Simulation summary

* rutile MgF2 (P42/mnm): BLYP (remark: of the electrons alone, at long wavelengths) n 1.41, linear birefringence 0.0139; vs lab value: refractive index 1.38 (approximate), size of the birefringence 0.012 (single crystal, at 589.3 nm)